DFT results

ThRe2SiC (space group Cmcm) by r2SCAN meta-GGA -> volume of the conventional unit cell (20 atoms) 324.2 Å³, volume per atom 16.21 Å³
CaMgBe₄P₄ (space group #119) by r2SCAN meta-GGA -> unit cell volume 319.0 Å³, number of formula units Z 2
Cu2ZnGeS4 (space group Ama2) by r2SCAN meta-GGA -> volume of the conventional unit cell (Z = 4) 593.1 Å³, volume per atom 18.53 Å³
AuCl (gold(I) chloride) (space group #138) by DFT-LDA -> conventional cell volume 182.9 Å³, number of atoms in the cell 8
Au₂HgSnTe₄ (space group #121) by MACE-MPA-0 (machine-learned potential) -> conventional cell volume 552.7 Å³, number of atoms in the cell 16
Pb₈Ti₁₅MoO₄₀ (space group #8) by r2SCANh -> volume of the conventional unit cell (128 atoms) 1742 Å³
Ir2AlInO8 (space group P-1) by DFT (PBEsol) -> volume of the conventional unit cell 129.6 Å³, number of atoms in the cell 12
PtAg (space group #187) by r2SCAN meta-GGA -> unit-cell volume 32.22 Å³, number of atoms in the cell 2, volume per atom 16.11 Å³
SrIrPtGa2 (space group P4/nmm) by r2SCAN meta-GGA -> volume of the conventional unit cell 193.7 Å³, number of atoms in the cell 10
Cu₂FeGe₃ (space group #65) by PET-OMat-S (machine-learned potential) -> volume of the conventional unit cell (Z = 2) 181.9 Å³
Cs3BiCl6 (space group I4/m) by r2SCAN+rVV10 -> volume of the unit cell 766.8 Å³, number of atoms in the cell 20, volume per atom 38.34 Å³
CsTlRuF6 (space group F-43m) by r2SCAN meta-GGA -> unit cell volume (36 atoms) 678.6 Å³, volume per atom 18.85 Å³